Computed values

- titanium copper germanide Ti3Cu4Ge2 (P-62m, hexagonal): r2SCAN unit cell volume 125.9 Å³, number of atoms in the cell 9, volume per atom 13.99 Å³
- lanthanum bismuth scandium oxide La2BiScO6 (P4/mmm, tetragonal): PBEsol cell volume (Z = 1) 149.2 Å³, volume per atom 14.92 Å³
- Ti-Mo-Al compound Ti5Mo4Al (P4/mmm, tetragonal): EAM (force field) unit-cell volume 166.7 Å³, number of atoms in the cell 10
- wurtzite InN (P63mc): PBE unit cell volume 65.18 Å³, number of atoms in the cell 4
- Zr-Mg-In compound Zr2MgIn (Cmmm, orthorhombic): MS0 unit cell volume 174.4 Å³, number of atoms in the cell 8, volume per atom 21.80 Å³
- cobalt nickel silicide CoNiSi4 (R-3m, rhombohedral): PET-MAD-S 1.6 (machine-learned potential) unit cell volume (hexagonal axes) 455.3 Å³, number of formula units Z 6
- Cd4BeS4Se (R3m, rhombohedral): r2SCAN0+SOC volume of the unit cell (hexagonal axes, Z = 3) 707.2 Å³
- GaBNP (P3m1): rev-vdW-DF2 unit-cell volume 103.7 Å³, number of formula units Z 2, volume per atom 12.96 Å³
- Ag-Cu-Al compound AgCu2Al3 (P-3m1, trigonal): rev-vdW-DF2 cell volume V (6 atoms) 86.49 Å³, volume per atom 14.42 Å³
- δ-tungsten mononitride (P-6m2, hexagonal): OFR2 volume of the unit cell 20.39 Å³, number of atoms in the cell 2, volume per atom 10.19 Å³
- rock-salt ZrC (Fm-3m): PBE conventional cell volume (Z = 4) 104.0 Å³, volume per atom 13.00 Å³
- magnesium cobalt nickel boride MgCoNi2B (P4/mmm, tetragonal): LDA unit-cell volume 53.23 Å³, number of atoms in the cell 5, volume per atom 10.65 Å³
- Pb2GeBr6 (P-31m, trigonal): r2SCAN+rVV10 cell volume V 299.5 Å³, number of formula units Z 1, volume per atom 33.27 Å³
- copper manganese oxide Cu6MnO4 (P42/nmc, tetragonal): PBE+U unit cell volume (22 atoms) 278.1 Å³, volume per atom 12.64 Å³
- scheelite-type lithium scandium tetrafluoride: r2SCAN+rVV10 unit cell volume 245.5 Å³, number of atoms in the cell 24
- silicon dioxide (SiO2) (Cc, monoclinic): r2SCAN unit-cell volume 360.2 Å³, number of formula units Z 8